PuMgNi<sub>4</sub> [F-43m, cubic], element: H by r2SCAN => calculated band gap after filling with hydrogen 0.00 eV